Within DFT-PBEsol, the V-Co compound VCo₃ (space group Pm3̄m) is found to have a volume of the conventional unit cell of 41.54 Å³ and a number of formula units Z of 1. Within DFT-r2SCAN, the Mg-Pd-Ag compound Mg₈Pd₂Ag (space group Cm) is found to have a volume of the conventional unit cell (22 atoms) of 420.4 Å³. the Tb-Fe-Ga compound TbFeGa₄ (space group Cmcm) was studied in DFT-PBE, where its volume of the conventional unit cell (24 atoms) equals 419.3 Å³ and its volume per atom equals 17.47 Å³. Within DFT-HSE06, wurtzite-kesterite copper zinc silicon sulfide is found to have a volume of the conventional unit cell of 293.7 Å³ and a number of formula units Z of 2. As1 K1 Pd1 S4 (space group I4/mcm) was studied in r²SCAN+rVV10, where its volume of the conventional unit cell equals 749.8 Å³, its number of formula units Z equals 4 and its volume per atom equals 26.78 Å³. the Co-Ni-Ta-Ti compound Co₆NiTa₂Ti₂ (space group P3m1) was studied in BEEF-vdW, where its volume of the conventional unit cell equals 144.3 Å³ and its number of formula units Z equals 1. Within DFT-PBEsol, hafnium titanium germanide (Hf₂TiGe₂) (space group P4/mbm) is found to have a volume of the conventional unit cell of 175.3 Å³, a number of formula units Z of 2 and a volume per atom of 17.53 Å³. Within HSE06+D3, F8 H16 In5 O16 Tl3 (space group P1̄) is found to have a volume of the conventional unit cell (Z = 1) of 509.8 Å³. Within DFT-r2SCAN, palladium platinum germanide (PdPtGe) (space group P6₃mc) is found to have a volume of the conventional unit cell (6 atoms) of 96.12 Å³ and a volume per atom of 16.02 Å³. Within SevenNet-0+D3(BJ) (machine-learned potential), Br4 Cs6 I4 K1 Rb1 (space group C2/m) (remark: doubtful: it relaxed to a cell whose proportions differ from the given one's by over 8%) is found to have a volume of the conventional unit cell of 1573 Å³ and a number of formula units Z of 2. Within PBE+U, Li2FeGaF7 (space group Imma) is found to have a volume of the conventional unit cell of 545.6 Å³ and a number of formula units Z of 4. RbAsP2O8 (space group P-3) was studied in DFT-r2SCAN, where its volume of the conventional unit cell (Z = 1) equals 164.2 Å³ and its volume per atom equals 13.68 Å³. Within DFT-r2SCAN, rhodium silicide (RhSi₂) (space group Fm3̄m) is found to have a volume of the conventional unit cell (12 atoms) of 179.4 Å³. the Li-Pb-Bi compound Li₄PbBi₃ (space group I4/mmm) was studied in DFT-PBEsol, where its volume of the conventional unit cell equals 366.9 Å³ and its number of formula units Z equals 2. calcium aluminum oxide (Ca₆Al₂O) (space group Fm3̄m) was studied in HISS, where its volume of the conventional unit cell (36 atoms) equals 974.4 Å³. Within r²SCAN+rVV10, mercury protactinium chloride (HgPaCl₄) (space group Imma) is found to have a volume of the conventional unit cell (24 atoms) of 809.3 Å³. BaZnF₄ (barium zinc fluoride) (space group Cmc2₁) was studied in r²SCAN+rVV10, where its volume of the conventional unit cell (Z = 4) equals 347.5 Å³. Within PET-MAD-S 1.6 (machine-learned potential), Ga₂Te₃ (gallium(III) telluride) (space group Cc) is found to have a volume of the conventional unit cell (20 atoms) of 640.7 Å³ and a volume per atom of 32.04 Å³. PtGe₂ (platinum digermanide) (space group Cmce) was studied in DFT-PBEsol, where its volume of the conventional unit cell equals 414.8 Å³ and its number of formula units Z equals 8. Within PET-OMat-S (machine-learned potential), SbAlPAs (space group R3m) is found to have a volume of the conventional unit cell (hexagonal axes) of 341.4 Å³ and a number of atoms in the cell of 12. Ca4ZnCu5Al2 (space group Amm2) was studied in PET-OMAD-S (machine-learned potential), where its volume of the conventional unit cell equals 429.5 Å³ and its number of formula units Z equals 2. NaCl-type yttrium monosulfide was studied in DFT-r2SCAN, where its volume of the conventional unit cell (8 atoms) equals 168.7 Å³. Within optB86b-vdW, Sb4 Se4 Sn1 (space group P3̄m1) is found to have a volume of the conventional unit cell (Z = 1) of 252.1 Å³. Within DFT-r2SCAN, the La-Y-Ni compound La₂YNi₉ (space group R3̄m) is found to have a volume of the conventional unit cell (hexagonal axes, Z = 3) of 528.1 Å³.